First-principles data

Within PBE, orthorhombic BRe2 (Pnma, orthorhombic) is found to have a net magnetic moment of 0.00 μB per formula unit.
tetragonal Cu4MgO5 (I4/m, tetragonal) was studied in r²SCAN, where its net magnetic moment equals 0.00 μB per formula unit.
rhombohedral FeLa2MgO6 (R-3, rhombohedral) was studied in r²SCAN (remark: another spin order may be lower), where its net magnetic moment equals 2.0 μB per formula unit.
Within r²SCAN, monoclinic GeNa2O3 (Cc, monoclinic) is found to have a net magnetic moment of 0.00 μB per formula unit.
Within HSE06, orthorhombic Li4O4Ti (Cmcm, orthorhombic) is found to have a net magnetic moment of 0.00 μB per formula unit.
β-CoH2O2 was studied in HSE06 (remark: other calculations of this phase find no net moment), where its net magnetic moment equals 3.0 μB per formula unit.
Within r²SCAN, PtCoSn (C2/m) (remark: another spin order may be lower) is found to have a net magnetic moment of 1.44 μB per formula unit.
monoclinic Br6CuPd (C2/m, monoclinic) was studied in rVV10, where its net magnetic moment equals 0.48 μB per formula unit.
monoclinic Cu2Te3 (C2/m, monoclinic) was studied in rev-vdW-DF2, where its net magnetic moment equals 0.00 μB per formula unit.
Within r²SCAN, hexagonal NbSe2Tl (P-6m2, hexagonal) is found to have a net magnetic moment of 0.00 μB per formula unit.
Within r²SCAN, rhombohedral NpO12Tl2W3 (R-3m, rhombohedral) is found to have a net magnetic moment of 3.00 μB per formula unit.
tetragonal AlIr2Mn2 (I4/mmm, tetragonal) was studied in r²SCAN, where its net magnetic moment equals 0.00 μB per formula unit.
Mn3Si (Fm-3m) was studied in PBEsol (remark: doubtful), where its net magnetic moment equals 1.08 μB per formula unit.
Within r2SCAN+rVV10, triclinic C14H14Cl2CuN2O2 (P-1, triclinic) is found to have a net magnetic moment of 1.00 μB per formula unit.
tetragonal Co6MoTa (P4/mmm, tetragonal) was studied in PBE (remark: another spin order may be lower), where its net magnetic moment equals 1.01 μB per formula unit.
hexagonal Al3OsTh2 (P63/mmc, hexagonal) was studied in r²SCAN, where its net magnetic moment equals 0.00 μB per formula unit.